DFT results

monoclinic ZnTeO$_4$ [P2$_1$/c], neutral O vacancy by r²SCAN -> change in total supercell magnetisation on introducing a vacancy 0.00 μB
tetragonal CuCd$_2$GaS$_4$ [I-42m], neutral Cd vacancy by r²SCAN (remark: unsure) -> change in total supercell magnetisation on introducing a vacancy 0.00 μB